Simulation summary

[r2SCAN+rVV10] TmOCl (space group R-3m): volume of the unit cell (hexagonal axes, Z = 6) = 328.1 Å³
[PBEsol] Nb2O5 (space group Pmmn): conventional cell volume = 194.1 Å³, number of atoms in the cell = 14, volume per atom = 13.87 Å³
[PBEsol] Ni2CoRu (space group F-43m): volume of the unit cell (Z = 4) = 183.3 Å³
[r2SCAN] Ga4RhLa (space group Pmma): volume of the unit cell = 226.7 Å³, number of atoms in the cell = 12, volume per atom = 18.89 Å³
[PET-OMat-S (machine-learned potential)] In2Al2PAs2Sb (space group Cmmm): unit cell volume = 352.1 Å³, number of atoms in the cell = 16
[PBE] NiCo3Fe2Mn2 (space group P4/mmm): cell volume V = 95.04 Å³, number of formula units Z = 1
[PBE] Al2GaN3 (space group Pm): unit cell volume (12 atoms) = 132.2 Å³
[PET-OMAD-S (machine-learned potential)] Hf4GeC3 (space group Pm-3m): unit cell volume = 112.8 Å³, number of formula units Z = 1, volume per atom = 14.10 Å³
[HSE06] Al3PdSr (space group Fmm2): unit-cell volume = 418.6 Å³, number of formula units Z = 4
[r2SCAN] Ga2AlRh3Ir3Sc3 (space group Imm2): unit-cell volume = 357.3 Å³, number of atoms in the cell = 24
[PBEsol] Al6Ga2Mn (space group P-62m): conventional cell volume = 139.0 Å³, number of atoms in the cell = 9
[r2SCAN] ZrMoN (space group P4/nmm): unit cell volume = 80.75 Å³, number of formula units Z = 2
[r2SCAN] SrZrN2 (space group P4/mmm): unit cell volume = 67.60 Å³, number of formula units Z = 1, volume per atom = 16.90 Å³
[optB86b-vdW] NiPdV (space group P-6m2): volume of the unit cell (3 atoms) = 38.54 Å³, volume per atom = 12.85 Å³
[r2SCAN] Ga4Rh3La2Mg (space group P-4m2): volume of the conventional unit cell = 195.5 Å³, number of formula units Z = 1, volume per atom = 19.55 Å³
[MACE-MPA-0 (machine-learned potential)] NbTaMgO6 (space group P-421m): cell volume V = 213.1 Å³, number of formula units Z = 2